ZrSnS2Se2 in Cm; PBE+D3(BJ); cell volume V (12 atoms): 285.0 Å³
In2Ga6Se7S in P3m1; HSE06+D3(BJ); cell volume V: 389.6 Å³; number of formula units Z: 1
CaBi2Ta2O9 in Cmc21; HSE06; cell volume V (Z = 4): 756.6 Å³
CsPbClI2 in Pmmm; PBEsol; cell volume V: 210.7 Å³; number of formula units Z: 1
Fe2Pt2O7 in P-1; r2SCAN+U; cell volume V: 238.9 Å³; number of atoms in the cell: 22; volume per atom: 10.86 Å³
Li2AuBi in F-43m; PET-OMat-S (machine-learned potential); cell volume V: 316.4 Å³; number of atoms in the cell: 16
CsLi2Au3S3 in Pmma; r2SCAN+rVV10; cell volume V: 407.3 Å³; number of atoms in the cell: 18
Sr12Ag3Pt in R-3; PBEsol; cell volume V (hexagonal axes): 2106 Å³; number of atoms in the cell: 48; volume per atom: 43.87 Å³
TiPt2 in Immm; r2SCAN; cell volume V (6 atoms): 91.45 Å³
NaLiBe2Sb2 in P4mm; r2SCAN; cell volume V: 120.5 Å³; number of formula units Z: 1; volume per atom: 20.09 Å³
Ta2Pb in Cmcm; MACE-MPA-0 (machine-learned potential); cell volume V (12 atoms): 237.4 Å³; volume per atom: 19.78 Å³
Tl2MnSnTe4 in I-42m; MACE-MPA-0 (machine-learned potential); cell volume V: 549.0 Å³; number of atoms in the cell: 16
LaYTi2Se6 in Fm-3m; revPBE; cell volume V (40 atoms): 1011 Å³; volume per atom: 25.28 Å³
SrFe2Bi2 in Pm; PBE; cell volume V: 249.5 Å³; number of atoms in the cell: 10; volume per atom: 24.95 Å³
HfTi2Ta2N5 in R-3m; PET-OMat-S (machine-learned potential); cell volume V (hexagonal axes): 315.1 Å³; number of atoms in the cell: 30
CeDyZn2As2O2 in P4mm; r2SCAN; cell volume V (8 atoms): 142.0 Å³